Q: What does SCAN give for GaBPAs [Pmm2]?
A: The volume is 16.8 Å³/atom.

Q: What does r2SCAN meta-GGA give for HfSeI₂ [R3m]?
A: The volume is 36.2 Å³/atom.